DFT results

tetragonal LiSiBO4 [I-4] | r2SCAN | bulk over shear modulus 1.33 | longitudinal sound speed 8.60 km/s | transverse sound speed 5.27 km/s | mean sound speed 5.81 km/s | Debye temperature 820 K | minimum lattice thermal conductivity 2.4 W/(m K)
tetragonal Fe5Ir3 [P4/mmm] | r2SCAN | shear modulus 82 GPa | Young's modulus 219 GPa
orthorhombic Ge2ON2 [Cmc2_1], N vacancy (V_N) | r2SCAN with HSE06 band edges (remark: further charges may be stable) | transition level above valence band (+3/+1) 0.42 eV | transition level below conduction band (+3/+1) 4.01 eV | transition level above valence band (+1/0) 2.56 eV | transition level below conduction band (+1/0) 1.87 eV | transition level above valence band (0/-1) 2.79 eV | transition level below conduction band (0/-1) 1.64 eV
hexagonal La3NiPt2In3 [P-62m] | PBEsol + SOC | resistivity at 300 K 76.0 μΩ cm